DFT results

MgZrIrIn [F-43m] by r2SCANh → unit cell volume (Z = 4) 284.9 Å³, volume per atom 17.81 Å³
Mg2Al2Te2S3 [P-3m1] by r2SCAN+rVV10 → unit cell volume 215.9 Å³, number of formula units Z 1